Simulation summary

According to DFT-r2SCAN, Pd2CuGa8 [C2/m] has an ε_2 at 3 eV excluding the intraband (Drude) term of 14 and an ε_2 at 5 eV excluding the intraband (Drude) term of 6.0.

At the DFT-r2SCAN level, Pt2AuZn4 intermetallic [Cmmm] shows an ε_2 at 3 eV excluding the intraband (Drude) term of 9.8 and an ε_2 at 5 eV excluding the intraband (Drude) term of 6.2.